First-principles data

1. Zr4Bi3 in I-43d: DFT-r2SCAN conventional cell volume (28 atoms) 687.1 Å³